{"compound": "CaAg3Ge", "space_group": "P4mm", "method": "r²SCAN", "unit cell volume [Å³]": 105.5, "number of formula units Z": 1}
{"compound": "15R-SiC", "space_group": "R3m", "method": "GGA-PBEsol", "volume of the unit cell (hexagonal axes, Z = 15) [Å³]": 310.0}
{"compound": "MnFe8Co3Pt4", "space_group": "P4mm", "method": "PET-OMat-S (machine-learned potential)", "unit cell volume (Z = 1) [Å³]": 203.3}
{"compound": "NaY(SeO3)2", "space_group": "Pna21", "method": "r²SCAN", "unit-cell volume [Å³]": 588.0, "number of formula units Z": 4}